Calculated properties

Within r²SCAN+rVV10, Nb2(PO4)3 in #167 is found to have a conventional cell volume (hexagonal axes) of 1447 Å³ and a number of formula units Z of 6.
magnesium manganese oxide (Mg7MnO8) in #123 was studied in rigid-ion Morse (force field), where its conventional cell volume equals 155.3 Å³, its number of formula units Z equals 1 and its volume per atom equals 9.704 Å³.
TmAu3 in Pmmn was studied in DFT (r2SCAN), where its conventional cell volume (8 atoms) equals 153.3 Å³ and its volume per atom equals 19.16 Å³.
columbite NiNb2O6 was studied in PBE+D3 (remark: D3 may have made this false), where its conventional cell volume equals 401.0 Å³, its number of atoms in the cell equals 36 and its volume per atom equals 11.14 Å³.
Within DFT (r2SCAN), intermetallic MgPd2ZnGa in #11 is found to have a conventional cell volume (Z = 2) of 150.0 Å³.
Within revPBE, manganese telluride (MnTe) in #194 (remark: doubtful: it relaxed to a cell whose proportions differ from the given one's by over 8%) is found to have a conventional cell volume of 95.63 Å³ and a number of atoms in the cell of 4.
MoCoNi2Si5 in I-4m2 was studied in DFT-PBEsol, where its conventional cell volume (18 atoms) equals 238.1 Å³.
Within DFT (r2SCAN), intermetallic Ni2CuAl4 in #12 is found to have a conventional cell volume (14 atoms) of 188.8 Å³.
Within DFT (r2SCAN), barium neptunium niobium oxide (Ba2NpNbO6) in #12 is found to have a conventional cell volume of 314.8 Å³, a number of atoms in the cell of 20 and a volume per atom of 15.74 Å³.
Within r²SCAN+rVV10, BaP4Te2 in #62 is found to have a conventional cell volume (28 atoms) of 763.6 Å³.
titanium oxide (Ti3O4) in #139 was studied in DFT-PBE, where its conventional cell volume equals 141.3 Å³, its number of atoms in the cell equals 14 and its volume per atom equals 10.09 Å³.
intermetallic Sr6ZnAl in #65 was studied in DFT (LDA), where its conventional cell volume equals 586.2 Å³ and its number of formula units Z equals 2.